Computed values

Calculations on Cd2Bi3Gd3TeO13 in C2/m with r²SCAN (remark: the magnetic order is undecided) yield a total magnetic moment of 0.00 μB/formula unit.

With r²SCAN, we obtain for SbB3O6 in Cc a total magnetic moment of 0.00 μB/formula unit.

With r²SCAN, we obtain for BaPd3Ge2 in P6/mmm a total magnetic moment of 0.00 μB/formula unit.

With AM05, we obtain for AlCuAgMn in F-43m (remark: another spin order may be lower) a total magnetic moment of 3.62 μB/formula unit.

Calculations on WTi7N8 in Fm-3m with r2SCAN+rVV10 yield a total magnetic moment of 0.00 μB/formula unit.

Calculations on SnHg2Cu2O5 in C2/c with r2SCAN+rVV10 yield a total magnetic moment of 0.00 μB/formula unit.

Calculations on Mn4YBaP4 in P4/mmm with GGA-PBEsol (remark: other calculations of this phase find no net moment) yield a total magnetic moment of 5.20 μB/formula unit.

Calculations on cadmium sulfate in I-42m with r²SCAN yield a total magnetic moment of 0.00 μB/formula unit.

Calculations on Cr2TaS6 in P-31m with rev-vdW-DF2 (remark: another spin order may be lower) yield a total magnetic moment of 5.00 μB/formula unit.

Calculations on Li12HgCd5S12 in P-42m with r2SCAN+rVV10 yield a total magnetic moment of 0.00 μB/formula unit.

Calculations on Ni3Ir3FeMn in P-4m2 with TPSS (remark: another spin order may be lower) yield a total magnetic moment of 6.42 μB/formula unit.

Calculations on RhSeSO8 in Cm with rev-vdW-DF2 (remark: another spin order may be lower) yield a total magnetic moment of 0.98 μB/formula unit.